At the r2SCAN+rVV10 level, monoclinic Sc2CaTe4 (P2/m) shows a conventional cell volume (7 atoms) of 218.7 Å³ and a volume per atom of 31.24 Å³.
According to r2SCAN meta-GGA, monoclinic InZnAg4 (C2/m) has a volume of the unit cell (Z = 2) of 210.6 Å³.
According to DFT (PBE), trigonal Mg3Cd3SSe5 (P3m1) has a unit-cell volume of 332.3 Å³ and a number of atoms in the cell of 12.
According to rev-vdW-DF2, monoclinic InB3N4 (C2/m) has a unit-cell volume of 336.6 Å³ and a number of atoms in the cell of 32.
According to r2SCAN meta-GGA, monoclinic ZrScY2O5N (P21) has a unit cell volume of 254.2 Å³, a number of formula units Z of 2 and a volume per atom of 12.71 Å³.
At the HSE06 hybrid DFT level, orthorhombic La4O4Se3 (Amm2) shows a conventional cell volume of 462.9 Å³ and a number of formula units Z of 2.
According to r2SCAN meta-GGA, NZP-type KHf2P3O12 has a unit-cell volume (hexagonal axes, 108 atoms) of 1576 Å³.
According to PET-MAD-S 1.6 (machine-learned potential), orthorhombic TiAs (titanium arsenide) (Cmcm) has a unit cell volume of 276.9 Å³, a number of atoms in the cell of 16 and a volume per atom of 17.30 Å³.